## orthorhombic ZrHfSi2O8 in Imm2
SevenNet-0+D3(BJ) (machine-learned potential) results
unit-cell volume (24 atoms): 247.0 Å³

## monoclinic Ga3Al5Ge6SiAs9 in Cm
r²SCAN results
unit-cell volume (Z = 2): 1096 Å³

## rhombohedral barium selenide in R3m
PBEsol results
unit-cell volume (hexagonal axes): 422.5 Å³
number of formula units Z: 6

## trigonal lithium palladium copper hydride LiPd2CuH in P3m1
r²SCAN results
unit-cell volume (Z = 1): 57.70 Å³
volume per atom: 11.54 Å³

## MgB2C6 in Cmce
r²SCAN results
unit-cell volume (Z = 4): 349.6 Å³
volume per atom: 9.710 Å³

## orthorhombic cesium iron titanium oxide Cs2FeTiO4 in Cmc2_1
r2SCAN+U results
unit-cell volume: 651.5 Å³
number of formula units Z: 4
volume per atom: 20.36 Å³

## Co2PtAl in Pmmm
MACE-MPA-0 (machine-learned potential) results
unit-cell volume: 51.11 Å³
number of formula units Z: 1

## tetragonal Ni3FePt4 intermetallic in P4/mmm
PET-OMat-S (machine-learned potential) results
unit-cell volume (8 atoms): 107.9 Å³
volume per atom: 13.48 Å³

## Y2HfN3 in C2/m
r²SCAN results
unit-cell volume: 161.0 Å³
number of formula units Z: 2
volume per atom: 13.41 Å³

## LiFe4P in I422
r²SCAN results
unit-cell volume: 135.7 Å³
number of formula units Z: 2
volume per atom: 11.31 Å³

## Y8PtP3Te4 in R-3m
r2SCAN+rVV10 results
unit-cell volume (hexagonal axes, Z = 3): 1251 Å³
volume per atom: 26.06 Å³

## tetragonal V2Sn intermetallic in I4/mmm
LDA results
unit-cell volume: 90.89 Å³
number of formula units Z: 2
volume per atom: 15.15 Å³

## orthorhombic Rb2Au2Ti2PN3 in Fmm2
vdW-DF-cx results
unit-cell volume (40 atoms): 943.8 Å³
volume per atom: 23.60 Å³

## orthorhombic RhCu5Zn2 intermetallic in Pbam
r²SCAN results
unit-cell volume: 195.4 Å³
number of atoms in the cell: 16

## tetragonal ZrNb7Ga24 intermetallic in P4/mmm
r²SCAN results
unit-cell volume (Z = 1): 506.9 Å³

## orthorhombic Sr7CaMn2Fe6O24 in Amm2
r2SCAN+U results
unit-cell volume: 900.8 Å³
number of formula units Z: 2